First-principles data

| formula | space group | method | lowest Γ-point phonon frequency excluding acoustic modes (imaginary reported as negative) [cm^-1] |
|---|---|---|---|
| HfNbN2 | Pmmn | PET-OMat-S (machine-learned potential) | -176.3 |